- Na2MgCdF6 (R3): r2SCAN meta-GGA magnetic moment 0.00 μB per formula unit
- orthorhombic Mn₆Co₅Ir (Immm): r2SCAN meta-GGA magnetic moment 24.30 μB per formula unit
- HP2O2F3 (P21): r²SCAN+D4 magnetic moment 0.00 μB per formula unit
- orthorhombic LaYMnRh₂ (Pmmn): optPBE-vdW (remark: another spin order may be lower) magnetic moment 3.81 μB per formula unit
- tetragonal NaBeF₃ (sodium trifluoroberyllate) (I4̄): r²SCAN+rVV10 magnetic moment 0.00 μB per formula unit
- monoclinic HgCrO₄ (mercuric chromate) (P2₁/c): r²SCAN+rVV10 magnetic moment 0.00 μB per formula unit
- tetragonal Ni₈Cu (I4/mmm): r2SCAN meta-GGA magnetic moment 5.66 μB per formula unit
- monoclinic Fe₂(PO₄)Cl (C2/c): r²SCAN+U magnetic moment 2.0 μB per formula unit